matlockite-type BaFCl by optB88-vdW → volume of the conventional unit cell 143.6 Å³, number of formula units Z 2
Sn2Ge3Si3 in No. 38 by GFN1-xTB (tight binding) → volume of the conventional unit cell 403.9 Å³, number of formula units Z 2